Simulation summary

## orthorhombic La<sub>2</sub>Co<sub>4</sub>Bi<sub>3</sub>As in Amm2, orthorhombic
HSE06 results
remark: doubtful: the cell isn't fully relaxed
unit cell volume (20 atoms): 454.3 Å³

## tetragonal Hf<sub>3</sub>TaFe<sub>4</sub> in P4/mmm, tetragonal
PBEsol results
unit cell volume: 116.3 Å³
number of atoms in the cell: 8

## tetragonal Ta<sub>2</sub>Cd in I4/mmm, tetragonal
SOGGA results
unit cell volume: 110.0 Å³
number of formula units Z: 2
volume per atom: 18.34 Å³

## Ag8Zn4In in P-43m
r2SCAN results
unit cell volume (52 atoms): 877.8 Å³
volume per atom: 16.88 Å³

## rhombohedral AgCd in R-3m, rhombohedral
LDA results
unit cell volume (hexagonal axes, Z = 3): 104.4 Å³

## trigonal Mo<sub>2</sub>S<sub>2</sub>SeTe in P3m1, trigonal
rev-vdW-DF2 results
unit cell volume: 122.2 Å³
number of formula units Z: 1

## PbZrO3 in P4mm
r2SCAN results
unit cell volume (5 atoms): 73.15 Å³

## Rb2B2VO6 in R-3m
PBE+U results
unit cell volume (hexagonal axes, Z = 3): 441.5 Å³

## orthorhombic C<sub>6</sub>O<sub>3</sub>N<sub>6</sub> in P2<sub>1</sub>2<sub>1</sub>2<sub>1</sub>, orthorhombic
r2SCAN+rVV10 results
unit cell volume (Z = 4): 846.6 Å³

## delafossite LaCuO2 in R-3m
r2SCAN results
unit cell volume (hexagonal axes): 217.0 Å³
number of formula units Z: 3

## hexagonal CsK<sub>2</sub>OI in P6<sub>3</sub>/mmc, hexagonal
r2SCAN+rVV10 results
unit cell volume (Z = 6): 964.2 Å³

## hexagonal MgSc<sub>2</sub>B<sub>6</sub> in P6/mmm, hexagonal
HSE06 results
unit cell volume: 88.40 Å³
number of atoms in the cell: 9
volume per atom: 9.822 Å³

## rhombohedral ZnAlPS in R3, rhombohedral
r2SCAN results
unit cell volume (hexagonal axes, 36 atoms): 818.3 Å³

## hexagonal BaCaSe<sub>2</sub> in P6<sub>3</sub>/mmc, hexagonal
PET-MAD-S 1.6+D3(BJ) (machine-learned potential) results
unit cell volume: 242.1 Å³
number of formula units Z: 2

## tetragonal SrNiSn<sub>3</sub> in I4mm, tetragonal
PBEsol results
unit cell volume: 239.8 Å³
number of atoms in the cell: 10
volume per atom: 23.98 Å³

## L10 FePd
MEAM (force field) results
unit cell volume (2 atoms): 27.30 Å³
volume per atom: 13.65 Å³